DFT results

1. orthorhombic AgAu₂Zn (Imm2): DFT (r2SCAN) absorption of a small sphere in water (400 to 700 nm) 28 μm²/μm³, absorption of a small sphere in water (700 to 1350 nm) 1.2 μm²/μm³
2. Ba2InSn6 (P-3m1): DFT (r2SCAN) absorption of a small sphere in water (400 to 700 nm) 13 μm²/μm³, absorption of a small sphere in water (700 to 1350 nm) 4.3 μm²/μm³
3. orthorhombic Ta₅VW₆ (Immm): DFT (r2SCAN) absorption of a small sphere in water (400 to 700 nm) 13 μm²/μm³, absorption of a small sphere in water (700 to 1350 nm) 4.8 μm²/μm³
4. tetragonal CaPdBi₂ (P4/nmm): r²SCAN+rVV10 absorption of a small sphere in water (400 to 700 nm) 30 μm²/μm³, absorption of a small sphere in water (700 to 1350 nm) 3.9 μm²/μm³
5. tetragonal ordered TaW₀.₂Mo₀.₈ (P4/mmm): DFT (r2SCAN) absorption of a small sphere in water (400 to 700 nm) 14 μm²/μm³, absorption of a small sphere in water (700 to 1350 nm) 4.2 μm²/μm³
6. Ba2CaPd4Sn3 (P-4m2): DFT (r2SCAN) absorption of a small sphere in water (400 to 700 nm) 26 μm²/μm³, absorption of a small sphere in water (700 to 1350 nm) 7.8 μm²/μm³
7. monoclinic Y₄ZnSe₂ (C2/m): r²SCAN+rVV10 absorption of a small sphere in water (400 to 700 nm) 27 μm²/μm³, absorption of a small sphere in water (700 to 1350 nm) 8.8 μm²/μm³
8. tetragonal Ca₂Rh₄Ge₃Sb (P4̄m2): DFT (r2SCAN) absorption of a small sphere in water (400 to 700 nm) 25 μm²/μm³, absorption of a small sphere in water (700 to 1350 nm) 5.4 μm²/μm³